When TaCrNb2C4 (C2/m) is calculated with DFT-PBEsol, the mean bond length between the Ta site and its 6 nearest neighbours is 2.186 Å.